AsCNbTi (space group P-6m2); r2SCAN; a-axis lattice constant 3.273 Å; unit-cell parameter c 11.86 Å; crystallographic density D_x 6.871 g cm⁻³; average distance from each atom to its closest neighbor 2.306 Å